* S₅SeSr₄ (space group Cm): r2SCAN+D3(BJ)-ATM lowest optical phonon frequency at Γ (imaginary shown as negative) 55.32 1/cm, orientationally averaged electronic relative permittivity εr,∞ 5.899, zero-frequency electronic refractive index (directional average) 2.429
* B₂Co₂Ta (space group I4/mmm), (110) plane strained biaxially by -0.75%: DFT (r2SCAN) lowest optical phonon frequency at Γ (imaginary shown as negative) 158.8 1/cm